DFT results

When ZrSbSe4 [No. 12] is calculated with r2SCAN+rVV10, the L* value is 61, the CIELAB red-green coordinate a* is 9, the b* is 1 and the chroma (C*ab) is 9.